Computed values

tetragonal MoTaN (molybdenum tantalum nitride) (space group P4/nmm) by hybrid DFT (HSE06) => unit-cell volume (6 atoms) 75.09 Å³